{"compound": "orthorhombic TiVRh2 intermetallic", "space_group": "Amm2, orthorhombic", "method": "r²SCAN", "energy above hull [meV/atom]": 41, "cohesive energy [eV/atom]": 5.70, "states at Fermi level [per eV per atom]": 0.52, "unenhanced Sommerfeld coefficient [mJ/(mol K²)]": 4.92, "density [g/cm³]": 8.94}
{"compound": "orthorhombic HfPt2Zn2 intermetallic", "space_group": "Fddd, orthorhombic", "method": "r²SCAN", "energy above hull [meV/atom]": 62, "cohesive energy [eV/atom]": 4.90, "states at Fermi level [per eV per atom]": 0.16, "unenhanced Sommerfeld coefficient [mJ/(mol K²)]": 1.85, "density [g/cm³]": 14.16, "formation energy with spin-orbit coupling [eV/atom]": -0.750}
{"compound": "orthorhombic rubidium strontium tin selenide (RbSrSnSe3)", "space_group": "Cmcm, orthorhombic", "method": "r²SCAN+rVV10", "energy above hull [meV/atom]": 62, "cohesive energy [eV/atom]": 3.74, "states at Fermi level [per eV per atom]": 0.08, "unenhanced Sommerfeld coefficient [mJ/(mol K²)]": 1.08, "density [g/cm³]": 4.29, "formation energy with spin-orbit coupling [eV/atom]": -1.345}
{"compound": "orthorhombic Ti2Ga intermetallic", "space_group": "Cmcm, orthorhombic", "method": "r²SCAN", "energy above hull [meV/atom]": 58, "cohesive energy [eV/atom]": 4.47, "states at Fermi level [per eV per atom]": 0.60, "unenhanced Sommerfeld coefficient [mJ/(mol K²)]": 4.23, "density [g/cm³]": 5.62}
{"compound": "monoclinic iron zirconium sulfide (FeZr4S8)", "space_group": "C2/m, monoclinic", "method": "r²SCAN", "energy above hull [meV/atom]": 27, "cohesive energy [eV/atom]": 5.56, "states at Fermi level [per eV per atom]": 0.34, "unenhanced Sommerfeld coefficient [mJ/(mol K²)]": 10.5, "density [g/cm³]": 4.17}
{"compound": "tetragonal Ni15CuZn4 intermetallic", "space_group": "P4/mmm, tetragonal", "method": "r²SCAN", "energy above hull [meV/atom]": 29, "cohesive energy [eV/atom]": 4.05, "states at Fermi level [per eV per atom]": 0.69, "unenhanced Sommerfeld coefficient [mJ/(mol K²)]": 32.4, "density [g/cm³]": 9.14}
{"compound": "ZrNi2In5", "space_group": "I4/mmm", "method": "r²SCAN", "energy above hull [meV/atom]": 73, "cohesive energy [eV/atom]": 3.61, "states at Fermi level [per eV per atom]": 0.39, "unenhanced Sommerfeld coefficient [mJ/(mol K²)]": 7.28, "density [g/cm³]": 8.69}
{"compound": "tetragonal CCaSi2W2", "space_group": "P4/mmm, tetragonal", "method": "r²SCAN", "energy above hull [meV/atom]": 87, "cohesive energy [eV/atom]": 6.08, "states at Fermi level [per eV per atom]": 0.42, "unenhanced Sommerfeld coefficient [mJ/(mol K²)]": 5.88, "density [g/cm³]": 8.30, "formation energy with spin-orbit coupling [eV/atom]": -0.243}
{"compound": "monoclinic hafnium palladium germanide (HfPdGe)", "space_group": "P2_1/m, monoclinic", "method": "r²SCAN", "energy above hull [meV/atom]": 0.0, "cohesive energy [eV/atom]": 5.64, "states at Fermi level [per eV per atom]": 0.21, "unenhanced Sommerfeld coefficient [mJ/(mol K²)]": 1.50, "density [g/cm³]": 11.8, "formation energy with spin-orbit coupling [eV/atom]": -0.853}
{"compound": "orthorhombic TmNiGa intermetallic", "space_group": "Pnma, orthorhombic", "method": "r²SCAN", "energy above hull [meV/atom]": 0.0, "states at Fermi level [per eV per atom]": 0.54, "unenhanced Sommerfeld coefficient [mJ/(mol K²)]": 3.84, "density [g/cm³]": 9.66}
{"compound": "tetragonal LaPd2AlSn intermetallic", "space_group": "P4/nmm, tetragonal", "method": "r²SCAN", "energy above hull [meV/atom]": 95, "cohesive energy [eV/atom]": 4.66, "states at Fermi level [per eV per atom]": 0.59, "unenhanced Sommerfeld coefficient [mJ/(mol K²)]": 6.90, "density [g/cm³]": 7.80, "formation energy with spin-orbit coupling [eV/atom]": -0.865}
{"compound": "tetragonal zirconium nickel tin antimonide (Zr2Ni2SnSb)", "space_group": "I-42d, tetragonal", "method": "r²SCAN", "energy above hull [meV/atom]": 0.0, "cohesive energy [eV/atom]": 5.16, "states at Fermi level [per eV per atom]": 0.40, "unenhanced Sommerfeld coefficient [mJ/(mol K²)]": 5.70, "density [g/cm³]": 7.86, "formation energy with spin-orbit coupling [eV/atom]": -0.742}
{"compound": "χ-phase Mo5Re24", "method": "r²SCAN", "energy above hull [meV/atom]": 0.0, "cohesive energy [eV/atom]": 7.24, "states at Fermi level [per eV per atom]": 0.94, "unenhanced Sommerfeld coefficient [mJ/(mol K²)]": 64.4, "density [g/cm³]": 18.71, "formation energy with spin-orbit coupling [eV/atom]": -0.019}
{"compound": "V2GeN", "space_group": "P63/mmc", "method": "r²SCAN", "energy above hull [meV/atom]": 48, "cohesive energy [eV/atom]": 5.31, "states at Fermi level [per eV per atom]": 0.42, "unenhanced Sommerfeld coefficient [mJ/(mol K²)]": 3.96, "density [g/cm³]": 6.58}
{"compound": "Pr2Zn5Pb", "space_group": "Cmcm", "method": "r²SCAN", "remark": "4f levels left out", "energy above hull [meV/atom]": 6, "states at Fermi level [per eV per atom]": 0.41, "unenhanced Sommerfeld coefficient [mJ/(mol K²)]": 7.68, "density [g/cm³]": 7.97, "formation energy with spin-orbit coupling [eV/atom]": -0.460}
{"compound": "tetragonal Ir3Zn intermetallic", "space_group": "I4/mmm, tetragonal", "method": "r²SCAN", "energy above hull [meV/atom]": 41, "cohesive energy [eV/atom]": 5.79, "states at Fermi level [per eV per atom]": 0.50, "unenhanced Sommerfeld coefficient [mJ/(mol K²)]": 4.68, "density [g/cm³]": 19.07, "formation energy with spin-orbit coupling [eV/atom]": -0.076}